DFT results

DFT (r2SCAN) predicts that TlCu6S4 (I4/mmm) has a field gradient Vzz (Tl) of -0.15 ×10²¹ V/m² and a field gradient's asymmetry (Tl) of 0.00.
r2SCAN with spin–orbit coupling gives holes in HgZnS2 (Pmn21) (remark: The undoped crystal's own electrons and holes change the coefficient by 10 μV/K or more up to 10¹⁸ per cm³ at 900 K, and the second set's often at heavier doping and lower temperature too. Those values hang on the gap, and on giving electrons and holes the same relaxation time. r2SCAN usually makes a gap too narrow. HSE06 gives these bands a gap of 1.48 eV) a highest power factor over relaxation time (300 K) of 8.4 ×10¹⁰ W/(m K² s), a highest power factor over relaxation time (600 K) of 22 ×10¹⁰ W/(m K² s) and a highest power factor over relaxation time (900 K) of 42 ×10¹⁰ W/(m K² s).
DFT (r2SCAN) predicts that Sc2Ni2Sn (Cmmm) has a resistivity times mean free path along worst axis of 21.1 ×10⁻¹⁶ Ω m².
r2SCAN+rVV10 with HSE06 band edges predicts that In on Sb's site in InSbS3 (Pnma) has a zero phonon line (hole capture at charge -1) of 1.71 eV, a relaxation energy (hole capture at charge -1) of 0.59 eV, a mean phonon energy (hole capture at charge -1) of 21 meV, a lower bound on the Huang Rhys factor (hole capture at charge -1) of 28.6, a classical barrier to nonradiative capture (hole capture at charge -1) of 0.53 eV and an emission peak if radiative (hole capture at charge -1) of 1.12 eV.
r2SCAN+U predicts that triclinic V2O2F3 (P-1, triclinic) has a bulk over shear modulus of 1.83, a longitudinal sound speed of 6.87 km/s, a transverse sound speed of 3.86 km/s, a mean sound speed of 4.30 km/s, a Debye temperature of 579 K and a minimum lattice thermal conductivity of 1.7 W/(m K).
hybrid DFT (HSE06) gives monoclinic Cs3TlU2Se6 (C2/m, monoclinic) a computed band gap of 1.71 eV.
MACE-MPA-0 (machine-learned potential) gives Nb2WTiSi4 (Pmm2) (remark: doubtful: it relaxed to a cell whose proportions differ from the given one's by over 8%) a lowest optical phonon at the zone centre (negative if imaginary) of 21.47 cm⁻¹.
HSEsol gives trigonal TaMo2N3 (10-10) (P-31m, trigonal) (12.9 Å slab) (remark: doubtful: it includes the strain energy of another functional's geometry) a surface energy of 2.96 J/m².